Crystal, Space group, Case, Functional, Remark, Result, measured
Cu1 S1 Se1 Y1, "P3m1, no. 156", at a temperature of 300 K, r2SCAN meta-GGA, -, intragrain lattice thermal conductivity along a for a grain size of 100 nm 2.2 W/m·K; b-axis lattice thermal conductivity of a single 100 nm grain 2.2 W/m·K; c-axis lattice thermal conductivity of a single 100 nm grain 1.3 W/m·K, -
Cr1 P1 Se3, "P2_1/m, no. 11", -, r2SCAN+rVV10, -, in-plane me* 0.98 mₑ; DOS effective mass md* of the conduction band 0.79 mₑ; effective DOS Nc (T = 300 K) 1.7e+19 cm^-3; CB1–CB2 separation within the CBM spin channel 0.01 eV; absolute energy difference between the majority- and minority-spin conduction band edges 0.37 eV; mh* 1.5 mₑ, -
Ir2 Si2 U1, "I4/mmm, no. 139", -, r2SCAN meta-GGA, -, DOS(EF) (with SOC) 0.39 per eV per atom, -
NaCl-type CsI, -, -, HSE06+BSE, -, binding energy E_bind of the lowest momentum-direct exciton 0.731 eV; first bright exciton energy EX 4.084 eV; BSE refractive index at 589 nm 1.901, "CsI (Pm-3m): refractive index 1.8 (298 K, Tl-activated)"
P1 Se3 Zn1, "R-3, no. 148", -, r2SCAN+D3(BJ), -, cell volume per atom 22.7 Å3/atom, -
BaAg2SiTe3Se, P1, -, r2SCAN+rVV10, -, bulk modulus K 32 GPa, -
Mn1 Sc2 Sn2, "C2/m, no. 12", -, r2SCAN meta-GGA, -, D(EF) 0.43 per eV per atom, -
Mo1 N4 Sc2, "P2/c, no. 13", -, r2SCAN meta-GGA, -, cell volume per atom 12.1 Å3/atom, -
Hf1 Ir4 Mg1 Zn2, "P4/mmm, no. 123", -, r2SCAN meta-GGA, -, PDOS(EF) of hafnium 5d orbitals per eV per atom of Hf 0.28; PDOS(EF) of iridium 5d orbitals per eV per atom of Ir 0.36; PDOS(EF) of zinc 3d orbitals per eV per atom of Zn 0.014, -
B1 Tb1, "R-3m, no. 166", -, r2SCAN+rVV10, 4f moments left out; the magnetic order is undecided, net magnetic moment μ 0.04 μB per atom, -
TiTaVRh, F-43m, -, HSE06 hybrid DFT, -, theoretical band gap 0.00 eV, -
In2 Ir2 Sr1, "I4/mmm, no. 139", -, r2SCAN+rVV10, -, cell volume per atom 22.2 Å3/atom, -